When Sc2AuIn (space group P4/mmm) (at 1 GPa) is calculated with HSE06, the D(E) averaged from about 0.2 eV below to about 0.2 eV above EF is 0.391 states/eV per atom.

When ScHfAl4 (space group F-43m) is calculated with AM05, the D(E) averaged from about 0.2 eV below to about 0.2 eV above EF is 0.343 states/eV per atom.

We ran r²SCAN+rVV10 on the (010) surface plane of AgAl3 (space group Pmmn) (8.0 Å film) (remark: doubtful) and found that its D(E) averaged from about 0.2 eV below to about 0.2 eV above EF is 0.319 states/eV per atom.

We ran LDA on Zr2WIn (space group P4/mmm) and found that its D(E) averaged from about 0.2 eV below to about 0.2 eV above EF is 0.589 states/eV per atom and its average Fermi velocity is 4.136 10⁵ m/s.